Calculated properties

We ran r2SCAN on SrAu6Ge4 [I-42m, tetragonal] and found that its cell volume V is 462.0 Å³ and its number of atoms in the cell is 22.

When Ti5Mo [P-3m1, trigonal] is calculated with PBEsol, the cell volume V is 96.22 Å³ and the number of atoms in the cell is 6.